First-principles data

Within r²SCAN, Y2CoAl3 [P63/mmc, No. 194] is found to have a second-order elastic constant C11 of 175 GPa, a second-order elastic constant C12 of 49.5 GPa, a second-order elastic constant C13 of 42.2 GPa, a second-order elastic constant C33 of 166 GPa and a second-order elastic constant C44 of 55.7 GPa. Within r2SCAN+rVV10, a-SnO2-Ga2O3-ZnO-Al2O3 (27.3 mol% ZnO, 13.7 mol% Ga2O3 and 10.6 mol% Al2O3, balance SnO2) (remark: a learned potential made the glass; this method failed its lab check; its conductivities tend to be low) is found to have a 600 K thermal conductivity by the Allen-Feldman (AF) method of 0.954 W m-1 K-1. Within r2SCAN + SOC, BaTe3 [P-421m, No. 113] (remark: The undoped crystal's own electrons and holes change the coefficient by 10 μV/K or more up to 10¹⁹ per cm³ at 900 K, and the second set's often at heavier doping and lower temperature too. Those values hang on the gap, and on giving electrons and holes the same relaxation time. r2SCAN usually makes a gap too narrow. HSE06 gives these bands a gap of 1.38 eV) is found to have an intrinsic a-axis thermopower at 600 K of -308 μV K⁻¹, an intrinsic a-axis thermopower at 900 K of -175 μV K⁻¹, a c-axis Seebeck coefficient α_c (undoped, T = 600 K) of -302 μV K⁻¹ and a c-axis Seebeck coefficient α_c (undoped, T = 900 K) of -320 μV K⁻¹. ScTeI [Pmmn, No. 59] was studied in rev-vdW-DF2, where its cell volume per atom equals 33.2 Å^3/atom. Zr3Ir2PdZn3 [P-62m, No. 189] was studied in r²SCAN, where its Zr 4d projected DOS at the Fermi level (states/eV per Zr atom) equals 0.99, its Ir 5d projected DOS at the Fermi level (states/eV per Ir atom) equals 0.37, its Pd 4d projected DOS at the Fermi level (states/eV per Pd atom) equals 0.15 and its Zn 3d projected DOS at the Fermi level (states/eV per Zn atom) equals 0.011. Within optB86b-vdW, CuO [P42/mmc] (+2.25% biaxial strain in the (110) plane) is found to have a calculated VBM–CBM gap of 0.00 eV. Within r2SCAN with HSE06 band edges, a Ba self-interstitial (Ba_i) in BaAg2O2 [I41/amd, No. 141] (remark: further charges may be stable) is found to have a ZPL energy for hole capture by the +1 charge state of 2.48 eV, a reorganisation energy λ for hole capture by a centre of charge +1 of 0.22 eV, a luminescence band maximum for radiative capture of a hole by the defect with charge +1 of 2.26 eV and a 300 K emission peak width (FWHM) for capture of a VBM hole by the +1 charge state of 0.25 eV. Within r2SCAN+rVV10, InPSe2S2 [P1, No. 1] is found to have a phonon cutoff frequency of 555 cm-1, a highest zone-centre LO frequency of 552 cm-1, a phonon band center of 213 cm-1, a Debye characteristic temperature from the first moment of the phonon spectrum of 408 K, a width of the largest phonon bandgap of 83 cm-1 and an E_ZPE of 39.6 meV atom⁻¹. a tetragonal BaO2(001)/cubic BaSnO3(100) junction was studied in r2SCAN+rVV10 with HSE06 band edges, where its valence band offset (film relative to the substrate) equals 0.694 eV and its conduction band offset (film relative to the substrate) equals 1.97 eV. Neutral interstitial O (O_i) in NiAg8 [I4/mmm, No. 139] (27-atom supercell) was studied in r²SCAN, where its mean density of states in a window of roughly ±0.4 eV centred on E_F equals 0.351 states/eV per atom, its spin polarization around the Fermi energy equals -2.47 %, its net spin magnetisation per cell equals 0.817 μB and its largest local spin magnetic moment μ_spin equals 0.759 μB. CuAuS [Cmcm, No. 63] was studied in r²SCAN, where its Pugh's ratio B/G equals 6.04, its longitudinal elastic wave velocity (v_l) equals 3.26 km/s, its shear wave velocity equals 1.20 km/s, its mean acoustic wave velocity equals 1.36 km/s, its T_D equals 148 K and its theoretical minimum κ_L equals 0.42 W m-1 K-1. LaMgRhSi2 [I-4m2] was studied in r²SCAN, where its bulk modulus K equals 109 GPa. Within r2SCAN+U, CsBe2TiF8 [P-1, No. 2] is found to have a per-atom electron population of the occupied Cs(5p) states of 5.9, a DOS-weighted average of E − E_VBM over occupied Cs 5p states of -7.12 eV, a per-atom electron population of the occupied Ti(3d) states of 1.9, a DOS-weighted average of E − E_VBM over occupied Ti 3d states of -3.52 eV, a per-atom electron population of the occupied F(2p) states of 5.6 and a DOS-weighted average of E − E_VBM over occupied F 2p states of -5.43 eV. A Zr-for-Sc substitution (ZrSc) in Sc11Nb3O24 [P1, No. 1] (Wyck. 1a, frac. coords. 0.18 0.36 0.88) was studied in r2SCAN with HSE06 band edges, where its (+1/0) charge transition level above the VBM equals 3.94 eV and its donor ionization energy (+1/0) equals 0.86 eV. Within r²SCAN, magnetoplumbite-type PbGa12O19 is found to have an energy above the convex hull of 6 meV atom⁻¹, a crystal binding energy relative to isolated atoms of 4.87 eV/atom, a density ρ of 6.73 g/cm³ and a formation enthalpy with spin-orbit coupling of -2.017 eV/atom. CrV2Se4S2 [P3m1, No. 156] was studied in r2SCAN+rVV10, where its local magnetic moment on Cr equals 2.28 μB. Cd2Sn2SbP3 [C2, No. 5] was studied in r2SCAN + SOC (remark: The undoped crystal's own electrons and holes change the coefficient by 10 μV/K or more up to 10¹⁸ per cm³ at 600 K and up to 10¹⁹ at 900 K, and the second set's often at heavier doping and lower temperature too. Those values, of which some even have their sign reversed, hang on the gap, and on giving electrons and holes the same relaxation time. r2SCAN usually makes a gap too narrow. HSE06 gives these bands a gap of 0.79 eV), where its undoped Seebeck coefficient along the best-conducting direction at room temperature equals -496 μV K⁻¹, its undoped Seebeck coefficient along the best-conducting direction at 600 K equals -261 μV K⁻¹, its undoped Seebeck coefficient along the best-conducting direction at 900 K equals -166 μV K⁻¹, its S (undoped, second-best conducting axis, 300 K) equals -565 μV K⁻¹, its S (undoped, second-best conducting axis, 600 K) equals -272 μV K⁻¹ and its S (undoped, second-best conducting axis, 900 K) equals -175 μV K⁻¹. Within HSE06 + SOC, holes in wurtzite InAs [P63mc] is found to have a S (900 K, doping 1e+18 cm⁻³) of -110 μV K⁻¹, a S (900 K, doping 1e+19 cm⁻³) of 342 μV K⁻¹, a S (900 K, doping 1e+20 cm⁻³) of 219 μV K⁻¹ and a S (900 K, doping 1e+21 cm⁻³) of 97 μV K⁻¹. fcc Cu(111) grown on C-type Lu2Si2O7(110) was studied in r2SCAN+rVV10, where its minimum interfacial distance equals 2.10 angstrom and its interface dipole barrier equals 0.95 eV. Ag2In2GeS6 [Cc, No. 9] was studied in r²SCAN, where its hole mass along the b-axis equals 1.1 m_0, its effective hole mass along a direction tilted 6° from the c axis equals 1.3 m_0 and its effective mass of holes at 6° to the bc-plane normal equals 3.3 m_0. Ti5Ge3N [P63/mcm] was studied in r²SCAN, where its superconducting energy gap equals 0.036 meV, its London length λ_L equals 92 nm, its ξ equals 1100 nm, its electronic specific heat coefficient γ including electron-phonon enhancement equals 15 mJ/(K² mol of formula units), its N(E_F) for both spins equals 0.50 per eV per atom and its plasma frequency equals 2.5 eV. Within r²SCAN, V5P2N [Pbam, No. 55] is found to have a main component V_zz of the EFG tensor at P of 2.27 ×10²¹ V/m², a quadrupole asymmetry parameter for phosphorus of 0.68, a main component V_zz of the EFG tensor at N of -1.42 ×10²¹ V/m², a quadrupole asymmetry parameter for nitrogen of 0.57, a magnitude of the N quadrupole coupling constant of 0.702 MHz and a highest N NQR frequency of 0.626 MHz. Within r²SCAN, Sc3Zn3Al [Imm2, No. 44] is found to have a bulk modulus K of 81 GPa. δ-WN [P-6m2, No. 187] (+2% biaxial (10-10) strain at constant perpendicular cell length) was studied in PBEsol, where its lowest zone-center optical phonon frequency (negative if imaginary) equals 414.7 cm-1.